Computed values

Formula  Space group  Theory  Result
ordered Zr₀.₂₅Ti₀.₇₅GeSi  C222, #21  PET-OMat-S (machine-learned potential)  volume of the unit cell 379.4 Å³; number of atoms in the cell 24
Pt₂Ga₂Al  P3̄m1, #164  DFT-PBEsol  volume of the unit cell 80.36 Å³; number of atoms in the cell 5
Cu3Au3Sn2  R-3m  DFT-PBE  volume of the unit cell (hexagonal axes) 419.8 Å³; number of atoms in the cell 24
AlN  Fm-3m  DFT-PBE  volume of the unit cell 67.43 Å³; number of formula units Z 4; volume per atom 8.429 Å³
tetragonal rutile SnO₂  -  PBEsol+U  volume of the unit cell (6 atoms) 73.05 Å³
ZnSnGeO₅  C2/c, #15  rigid-ion Morse (force field)  volume of the unit cell 415.3 Å³; number of formula units Z 4
Cr₂Zr₂SnO₁₂  Pbcn, #60  DFT-r2SCAN  volume of the unit cell 1183 Å³; number of atoms in the cell 68
MgZnO₂  P4/mmm, #123  DFT-HSE06  volume of the unit cell 38.12 Å³; number of formula units Z 1; volume per atom 9.530 Å³
Mn₂Al₁₃  P1̄, #2  DFT-r2SCAN  volume of the unit cell (15 atoms) 233.7 Å³; volume per atom 15.58 Å³
Sr2CoSi2O7  P-421m  r²SCAN+U  volume of the unit cell (Z = 2) 333.6 Å³
PdPtGe  F4̄3m, #216  DFT-r2SCAN  volume of the unit cell (12 atoms) 197.5 Å³
rhombohedral BaTiO3  R3m  DFT-HSE06  volume of the unit cell (hexagonal axes) 193.8 Å³; number of formula units Z 3
TiZnAl₅As₇  P1, #1  r²SCAN+rVV10  volume of the unit cell (14 atoms) 320.2 Å³; volume per atom 22.87 Å³
NaBeAs  P4/nmm  MACE-MPA-0 (machine-learned potential)  volume of the unit cell (Z = 2) 105.0 Å³; volume per atom 17.49 Å³
Hf₂Ni  I4/mcm, #140  DFT-PBEsol  volume of the unit cell (12 atoms) 207.2 Å³
CeZrOs4  P-3m1  DFT-PBE  volume of the unit cell (12 atoms) 212.6 Å³
Sc₂Rh₄InAl  P4/mmm, #123  DFT-r2SCAN  volume of the unit cell 124.5 Å³; number of formula units Z 1; volume per atom 15.56 Å³
Sn₂SeS  Pm, #6  rVV10  volume of the unit cell 108.7 Å³; number of formula units Z 1
In₂SeS  P6̄m2, #187  PBE+D4  volume of the unit cell 220.7 Å³; number of formula units Z 2
Ba₂ZnN₂  I4/mmm, #139  DFT-r2SCAN  volume of the unit cell 225.2 Å³; number of atoms in the cell 10
Hf₄Mo  C2/m, #12  HSEsol  volume of the unit cell 204.8 Å³; number of atoms in the cell 10
Na₃MgP  P4/nmm, #129  DFT-r2SCAN  volume of the unit cell (Z = 4) 561.2 Å³; volume per atom 28.06 Å³
Sr3(AsO4)2  R-3m  DFT-r2SCAN  volume of the unit cell (hexagonal axes, 39 atoms) 542.5 Å³
VRuSi  Ima2, #46  DFT-PBE  volume of the unit cell 488.5 Å³; number of atoms in the cell 36